## Ca3LaAs3 [#198]
r2SCAN+rVV10 and r2SCAN results
remark: signs depend on the cell's orientation
piezo constant e14: 0.25 C/m2

## ZnTiSb2O6 [#1]
r²SCAN results
remark: signs depend on the cell's orientation
piezo constant e11: 3.15 C/m2
piezo constant e12: 0.94 C/m2
piezo constant e13: -0.66 C/m2
piezo constant e14: -0.88 C/m2
piezo constant e15: 1.61 C/m2
piezo constant e16: -1.18 C/m2

## γ-manganese tetraphosphide
r²SCAN results
remark: signs depend on the cell's orientation
piezo constant e31: -0.12 C/m2
piezo constant e32: -0.07 C/m2
piezo constant e33: 0.03 C/m2
piezo constant e35: -0.08 C/m2

## FeSeS [#31]
r²SCAN results
remark: signs depend on the cell's orientation
piezo constant e15: 0.08 C/m2
piezo constant e24: -0.11 C/m2
piezo constant e31: 0.32 C/m2
piezo constant e32: 0.10 C/m2
piezo constant e33: 0.12 C/m2

## KLaGeS4 [#4]
r2SCAN+rVV10 and r2SCAN results
remark: signs depend on the cell's orientation
piezo constant e34: -0.05 C/m2
piezo constant e36: 0.05 C/m2

## Cd5Te4Se [P3m1]
r2SCAN+rVV10 and r2SCAN results
remark: signs depend on the cell's orientation
piezo constant e15: 0.09 C/m2
piezo constant e22: -0.04 C/m2
piezo constant e31: 0.10 C/m2
piezo constant e33: -0.18 C/m2

## Ba2YAlS5 [#36]
r2SCAN+rVV10 and r2SCAN results
remark: signs depend on the cell's orientation
piezo constant e15: 0.04 C/m2
piezo constant e24: 0.06 C/m2
piezo constant e31: -0.06 C/m2
piezo constant e32: 0.27 C/m2
piezo constant e33: -0.07 C/m2